## monoclinic Li1 Nb10 O18 (P2_1/c)
DFT (r2SCAN) results
total magnetic moment: 0.00 μB per formula unit

## tetragonal Ca1 Si2 Tc2 (I4/mmm)
DFT (r2SCAN) results
net magnetic moment: 0.00 μB per formula unit

## monoclinic Ac3 As1 N1 Sb1 (P2_1/c)
r2SCAN+rVV10 results
magnetic moment: 0.00 μB per formula unit

## cubic Pd1 Ru1 Ti2 (Fm-3m)
DFT (PBE) results
net magnetic moment: 0.00 μB per formula unit